First-principles data

When Nb4O6Sr in P4/mmm is calculated with r2SCAN meta-GGA, the compression modulus is 207 GPa. When Ta2AuZn in P4/mmm is calculated with DFT (PBEsol), the compression modulus is 194 GPa.